Simulation summary

r²SCAN+rVV10 run on C10H16N2O7 (P1), self-localized hole finished: polaron stabilization energy = 0.49 eV, E_t − E_v = 1.04 eV, distortion energy E_dist = 0.55 eV
r2SCAN run on MgCrO4 (Cmcm), self-localized electron finished: polaron stabilization energy = 0.43 eV, energy level below the conduction band minimum = 1.18 eV, distortion energy E_dist = 0.75 eV, migration barrier = 0.19 eV
r2SCAN run on K2Ag4S3 (C2/m), self-localized electron (remark: no self-trapped carrier was found) finished: polaron stabilization energy = 0.00 eV
r2SCAN run on normal spinel Mg2TiO4 (Fd-3m), self-localized hole finished: polaron stabilization energy = 0.57 eV, E_t − E_v = 1.58 eV, distortion energy E_dist = 1.01 eV